Computed values

Hf4SiN3 (P6_3/mmc) / r2SCAN (remark: metallic, and in good metals electrons carry most of the heat) / K/μ 1.85 / vl 5.59 km s⁻¹ / transverse acoustic velocity 3.13 km s⁻¹ / average acoustic velocity 3.49 km s⁻¹ / Debye temperature 440 K / lower limit of lattice thermal conductivity 1.2 W/m·K
AlOF (Pnma), temperature: 300 K / r2SCAN / 50% quantile of the κL-weighted phonon frequency distribution 93 cm-1 / 90% quantile of the κL-weighted phonon frequency distribution 405 cm-1
SrPd2In (R-3m) / r2SCAN (remark: metallic, and in good metals electrons carry most of the heat) / κel at 300 K from the Wiedemann–Franz relation 75 W/m·K / K/μ 2.14 / vl 3.49 km s⁻¹ / transverse acoustic velocity 1.87 km s⁻¹ / average acoustic velocity 2.09 km s⁻¹ / Debye temperature 216 K / lower limit of lattice thermal conductivity 0.48 W/m·K
Sr2LaRhO6 (P21/c) / r2SCAN (remark: has imaginary modes) / frequency of the most unstable phonon mode -117 cm-1
Rb2MoO2S2 (C2/c), temperature: 300 K / r²SCAN+rVV10 / lattice component of thermal conductivity (κl) 0.92 W/m·K / phonon thermal conductivity κph in grains of size 100 nm 0.80 W/m·K / lattice component of thermal diffusivity 0.63 mm²/s / constant-volume heat capacity 1.45 MJ/(m³ K)
Ba3S4I2 (C2/c), Se atom occupying an I lattice site (SeI) / r²SCAN+rVV10 with HSE06 band edges / E(+1/0) - E_VBM 0.73 eV / E_CBM - E(+1/0) 2.52 eV / E(0/−1) - E_VBM 0.85 eV / E_CBM - E(0/−1) 2.40 eV
La4GeTeS2 (P2/m) / r²SCAN+rVV10 / calculated bandgap energy 0.0 eV
K2Ag3F8 (P4/mmm) / r2SCAN / 3p-projected electron count per K site in the occupied bands 6.0 / barycentre of the filled part of the K 3p band referenced to the Fermi energy -11.98 eV / 4d-projected electron count per Ag site in the occupied bands 9.3 / barycentre of the filled part of the Ag 4d band referenced to the Fermi energy -3.04 eV / 2p-projected electron count per F site in the occupied bands 5.7 / barycentre of the filled part of the F 2p band referenced to the Fermi energy -3.73 eV
ThO2 (Fm-3m), (110) surface, ending in ThO2 over ThO2, from the bulk band edges / r2SCAN / surface ionisation energy 5.0 eV
Ag3F8 (P2_1/c), temperature: 300 K / r2SCAN / median mean free path Λ of thermal energy carriers 5.9 nm / median phonon group velocity (heat-carrying modes) 1.6 km s⁻¹ / median phonon lifetime (heat-carrying modes) 3.6 ps
C10H7BrClNO (P-1) / r²SCAN+rVV10 / energy spacing of the two uppermost valence bands 0.24 eV
V4Mn3Ga (Pmmm) / r2SCAN / bare Drude plasma energy 3.77 eV / smallest principal value of unscreened ħω_p 3.21 eV / lowest plasmon frequency 15.89 eV / solar absorptance of an opaque sample 46 % / fraction of daylight transmitted by a 10-nm-thick film 24 % / hyperbolic bandwidth 0.00 eV
Fe2NiB (I-4) / r2SCAN / relative change in magnetic moment per unit volumetric strain, (dM/M)/(dV/V) 0.82 / bulk modulus B 215 GPa
Fr2Ag2ZrTe4 (C222) / r²SCAN+rVV10 / CBM effective mass 0.66 m₀
La2Ag3Zn4Ga (P-4m2) / r2SCAN / interband imaginary permittivity ε″ at 0.5 eV 134 / interband imaginary permittivity ε″ at 0.75 eV 59 / interband imaginary permittivity ε″ at 1 eV 36 / interband imaginary permittivity ε″ at 1.25 eV 29 / interband imaginary permittivity ε″ at 1.5 eV 19 / interband imaginary permittivity ε″ at 2 eV 13
Ca3PbH2 (Cmcm) / HSE06 with spin–orbit coupling / intrinsic Saa(300 K) 383 μV K⁻¹ / intrinsic Saa(600 K) 219 μV K⁻¹ / intrinsic Saa(900 K) 118 μV K⁻¹ / undoped thermopower at 300 K with ∇T along b -274 μV K⁻¹ / undoped thermopower at 600 K with ∇T along b -200 μV K⁻¹ / undoped thermopower at 900 K with ∇T along b -165 μV K⁻¹